Calculated properties

| Crystal | Space group | measured | Theory | Result |
|---|---|---|---|---|
| tetragonal In2Ba3O6 | I4/mmm, no. 139 | - | r2SCAN meta-GGA | calculated density 6.41 g cm⁻³; energy above the lowest-energy combination of other phases -16 meV per atom; cohesive energy 4.95 eV/atom |
| hexagonal CsCaCO3F | P-62m, no. 189 | - | r2SCAN meta-GGA | calculated density 3.70 g cm⁻³; energy above the lowest-energy combination of other phases -28 meV per atom; cohesive energy 5.44 eV/atom |
| SrIn4 | I4/mmm | - | DFT (PBEsol) | calculated density 6.38 g cm⁻³; DOS(E_F) 0.21 per eV per atom |
| monoclinic CoSbSe | P2/m, no. 10 | CoSbSe (marcasite type, Pnnm): density 7.68 g/cm³ (298 K, X-ray density) | r2SCAN meta-GGA | calculated density 7.62 g cm⁻³; energy above the lowest-energy combination of other phases 122 meV per atom; cohesive energy 3.44 eV/atom; DOS(E_F) 0.44 per eV per atom |
| tetragonal ZnNaP | P4/nmm, no. 129 | - | r2SCAN meta-GGA | calculated density 3.56 g cm⁻³; energy above the lowest-energy combination of other phases 21 meV per atom; cohesive energy 2.51 eV/atom |
| hexagonal BiPtEu | P6_3mc, no. 186 | - | r2SCAN meta-GGA | calculated density 12.05 g cm⁻³; energy above the lowest-energy combination of other phases 54 meV per atom; cohesive energy 4.25 eV/atom; DOS(E_F) 1.15 per eV per atom |
| rhombohedral NaMnC3N3 | R-3, no. 148 | - | r2SCAN meta-GGA | calculated density 2.23 g cm⁻³; energy above the lowest-energy combination of other phases 196 meV per atom; cohesive energy 5.33 eV/atom |
| tetragonal Ni2RaGeP | P4/nmm, no. 129 | - | r2SCAN meta-GGA | calculated density 7.32 g cm⁻³; energy above the lowest-energy combination of other phases 54 meV per atom; cohesive energy 4.20 eV/atom; DOS(E_F) 0.68 per eV per atom |
| rhombohedral SnPbTe2 | R3m, no. 160 | - | r2SCAN meta-GGA | calculated density 7.12 g cm⁻³; energy above the lowest-energy combination of other phases 5 meV per atom; cohesive energy 3.03 eV/atom |
| hexagonal GaMgY | P-62m, no. 189 | - | r2SCAN meta-GGA | calculated density 4.50 g cm⁻³; energy above the lowest-energy combination of other phases -50 meV per atom; cohesive energy 3.47 eV/atom; DOS(E_F) 0.11 per eV per atom |
| hexagonal Ga2LaH | P-6m2, no. 187 | - | r2SCAN meta-GGA | calculated density 6.51 g cm⁻³; cohesive energy 3.68 eV/atom; DOS(E_F) 0.058 per eV per atom |
| monoclinic Te2Cl | C2/m, no. 12 | Te2Cl (Pnma): density 5.08 g/cm³ (single crystal, X-ray) | r2SCAN+rVV10 | calculated density 4.96 g cm⁻³; cohesive energy 2.41 eV/atom |
| CdSnSBr2 | Cmcm | CdSnSBr2 (orthorhombic): density 5.227 g/cm³ (calculated from X-ray cell) | r2SCAN+rVV10 | calculated density 5.19 g cm⁻³; energy above the lowest-energy combination of other phases -5 meV per atom; cohesive energy 3.01 eV/atom |
| Ni | - | density 8.85 g/cm³ (99.5% pure), cohesive energy 4.44 eV per atom (0 K) | r2SCAN meta-GGA | calculated density 9.26 g cm⁻³; energy above the lowest-energy combination of other phases 0 meV per atom; cohesive energy 4.65 eV/atom; DOS(E_F) 1.18 per eV per atom |
| Ba5La2Cr2O11 | I4/mmm | - | r2SCAN+U | calculated density 6.30 g cm⁻³ |
| cubic In2MgCa | Fm-3m, no. 225 | - | HSE06 hybrid DFT | calculated density 4.77 g cm⁻³ |
| triclinic MoLiSe2 | P-1, no. 2 | - | r2SCAN meta-GGA | calculated density 6.11 g cm⁻³; cohesive energy 3.97 eV/atom |
| orthorhombic Cu4CoLa | Cmmm, no. 65 | - | r2SCAN meta-GGA | calculated density 8.18 g cm⁻³; energy above the lowest-energy combination of other phases 58 meV per atom; cohesive energy 4.11 eV/atom; DOS(E_F) 0.54 per eV per atom |
| orthorhombic BeTiB | Imma, no. 74 | - | r2SCAN meta-GGA | calculated density 3.80 g cm⁻³; energy above the lowest-energy combination of other phases 40 meV per atom; DOS(E_F) 0.31 per eV per atom |
| monoclinic VBiPbO5 | C2/m, no. 12 | - | r2SCAN meta-GGA | calculated density 7.46 g cm⁻³; energy above the lowest-energy combination of other phases 9 meV per atom; cohesive energy 4.93 eV/atom |
| MoP2 | I4/mcm | - | r2SCAN meta-GGA | calculated density 6.01 g cm⁻³; energy above the lowest-energy combination of other phases 273 meV per atom; cohesive energy 4.42 eV/atom; DOS(E_F) 0.70 per eV per atom |
| monoclinic HSBr | P2_1, no. 4 | - | r2SCAN+D4 | calculated density 3.04 g cm⁻³; energy above the lowest-energy combination of other phases 122 meV per atom |
| rhombohedral HgRb4P2 | R-3m, no. 166 | - | r2SCAN+rVV10 | calculated density 3.66 g cm⁻³; energy above the lowest-energy combination of other phases -60 meV per atom; cohesive energy 2.05 eV/atom |
| SrBeGe | P63/mmc | - | r2SCAN meta-GGA | calculated density 4.25 g cm⁻³; cohesive energy 3.61 eV/atom; DOS(E_F) 0.203 per eV per atom |
| V2RuBeP2 | P-4m2 | - | r2SCAN+rVV10 | calculated density 6.43 g cm⁻³; cohesive energy 5.30 eV/atom; DOS(E_F) 0.48 per eV per atom |
| orthorhombic Mn2SrO8 | Fddd, no. 70 | - | r2SCAN+U | calculated density 3.25 g cm⁻³; energy above the lowest-energy combination of other phases 243 meV per atom |
| monoclinic Na2SiOTe2 | P2_1, no. 4 | - | r2SCAN meta-GGA | calculated density 3.62 g cm⁻³; cohesive energy 3.72 eV/atom |
| hexagonal FeNbGe | P-62m, no. 189 | - | DFT (PBE) | calculated density 8.38 g cm⁻³; energy above the lowest-energy combination of other phases -47 meV per atom; cohesive energy 5.58 eV/atom; DOS(E_F) 0.50 per eV per atom |
| orthorhombic NiTa5P2 | Ima2, no. 46 | - | r2SCAN meta-GGA | calculated density 14.05 g cm⁻³; energy above the lowest-energy combination of other phases 33 meV per atom; cohesive energy 7.09 eV/atom; DOS(E_F) 0.46 per eV per atom |
| tetragonal V2H | P4_2/nnm, no. 134 | - | r2SCAN meta-GGA | calculated density 5.86 g cm⁻³; energy above the lowest-energy combination of other phases 34 meV per atom; cohesive energy 4.05 eV/atom; DOS(E_F) 0.76 per eV per atom |
| zinc-blende CaTe | - | CaTe (B1, Fm-3m): density 4.33 g/cm³; CaTe (Fm-3m): cohesive energy 662 kJ/mol (heats of formation) | DFT (PBE) | calculated density 3.11 g cm⁻³; energy above the lowest-energy combination of other phases 244 meV per atom; cohesive energy 3.57 eV/atom |
| hexagonal NbTiN2 | P-6m2, no. 187 | - | DFT (PBEsol) | calculated density 6.939 g cm⁻³; average nearest-neighbour interatomic distance 2.165 Å; unit-cell parameter a 2.907 Å; lattice parameter c 5.520 Å; average distance from the Nb site to its 6 nearest neighbors 2.189 Å |